First-principles data

1. BaZnOSe (Pm, No. 6): MACE-MPA-0 (machine-learned potential) cell volume 373.4 Å³, number of atoms in the cell 16
2. CdSnSTe (I-4m2, No. 119): r²SCAN cell volume 420.8 Å³, number of atoms in the cell 16, volume per atom 26.30 Å³
3. Ti<sub>3</sub>AlO<sub>6</sub> (R3, No. 146): MACE-MPA-0 (machine-learned potential) cell volume (hexagonal axes) 304.7 Å³, number of atoms in the cell 30
4. PbSn2Se2Te (P3m1): BEEF-vdW cell volume (Z = 1) 187.4 Å³, volume per atom 31.24 Å³
5. Ga<sub>4</sub>Al<sub>2</sub>O<sub>9</sub> (P-3c1, No. 165): HSE06 cell volume 276.9 Å³, number of atoms in the cell 30, volume per atom 9.230 Å³
6. V<sub>2</sub>O<sub>5</sub> (vanadia) (C2/m, No. 12): r²SCAN+U+rVV10 cell volume 363.7 Å³, number of formula units Z 4, volume per atom 12.99 Å³
7. Ti<sub>2</sub>AlN MAX phase: r²SCAN cell volume 104.5 Å³, number of formula units Z 2, volume per atom 13.06 Å³
8. Ti<sub>2</sub>TaPd<sub>3</sub>Ge<sub>3</sub> (Amm2, No. 38): r²SCAN cell volume (18 atoms) 280.8 Å³
9. Cs<sub>3</sub>Cu<sub>6</sub>O<sub>8</sub> (P2/m, No. 10): r²SCAN cell volume 310.2 Å³, number of atoms in the cell 17
10. NbC (niobium(IV) carbide) (F-43m, No. 216): PET-OMat-S (machine-learned potential) cell volume 114.9 Å³, number of formula units Z 4
11. Ca<sub>4</sub>LaSb<sub>4</sub> (P6<sub>3</sub>22, No. 182): r²SCAN+rVV10 cell volume 553.5 Å³, number of formula units Z 2, volume per atom 30.75 Å³
12. ordered Ge<sub>0.5</sub>Si<sub>0.5</sub>C (R3m, No. 160): PET-OMAD-S (machine-learned potential) cell volume (hexagonal axes) 137.9 Å³, number of atoms in the cell 12
13. O (oxygen) (Fmmm, No. 69): r²SCAN+D4 cell volume 117.3 Å³, number of atoms in the cell 8
14. Ba<sub>2</sub>SrIrS<sub>6</sub> (Fm-3m, No. 225): SevenNet-l3i5 (machine-learned potential) cell volume 1073 Å³, number of formula units Z 4, volume per atom 26.83 Å³
15. Ba2O(SeO4) (C2/m): r²SCAN cell volume (32 atoms) 598.1 Å³
16. Mg<sub>3</sub>HgTe<sub>4</sub> (P-43m, No. 215): WC cell volume 270.6 Å³, number of formula units Z 1
17. LiCuSn<sub>4</sub>Te<sub>5</sub> (I-4, No. 82): r²SCAN cell volume (Z = 2) 651.4 Å³, volume per atom 29.61 Å³
18. MoN (molybdenum mononitride) (Pnma, No. 62): GGA-PBEsol cell volume (8 atoms) 78.59 Å³
19. MgPdV<sub>2</sub>O<sub>6</sub> (C2/m, No. 12): r²SCAN+U cell volume (160 atoms) 1931 Å³
20. 2H-BaMnO3 (P63/mmc): r²SCAN+U cell volume (10 atoms) 137.0 Å³
21. TiGe<sub>3</sub>O<sub>8</sub> (Immm, No. 71): r²SCAN cell volume 231.4 Å³, number of atoms in the cell 24, volume per atom 9.640 Å³
22. Hg<sub>2</sub>Be<sub>4</sub>Se<sub>3</sub>Te<sub>3</sub> (P3m1, No. 156): PET-OMat-S (machine-learned potential) cell volume 288.3 Å³, number of formula units Z 1
23. marcasite-type ruthenium diarsenide (Pnnm, No. 58): r²SCAN cell volume 101.3 Å³, number of atoms in the cell 6
24. Al<sub>3</sub>N<sub>2</sub>P (P3m1, No. 156): PET-OMAD-S (machine-learned potential) cell volume (6 atoms) 79.46 Å³